First-principles data

r2SCAN gives Sm2Ta2O7Cl2 (C2/m) an effective mass of holes in the b direction of 1.7 m₀, a m$_h$* at 8° from [10$\bar{1}$] of 2.6 m₀ and a hole effective mass m$_h$* at 27° from the (001) normal of 8.1 m₀. r²SCAN+rVV10 gives Na2Ag2CaCl6 (C2/m) a NN Ca–Cl separation of 2.71 angstrom, a NN Ag–Cl separation of 2.74 angstrom and a NN Na–Cl separation of 2.75 angstrom. r2SCAN gives intermetallic Ti$_2$PdPtZn$_4$ (P$\bar{4}$m2, #115) an average QTAIM charge of Ti of 1.41 e, an average QTAIM charge of Pd of -1.22 e, an average QTAIM charge of Pt of -1.65 e and an average QTAIM charge of Zn of 0.01 e. r2SCAN gives intermetallic Pd$_2$Pt$_5$Al (Pbam, #55) an average QTAIM charge of Pd of -0.07 e, an average QTAIM charge of Pt of -0.40 e and an average QTAIM charge of Al of 2.14 e.